Computed values

[HSE06] orthorhombic Ba6SeS4 in Cmcm, #63: computed band gap = 0.00 eV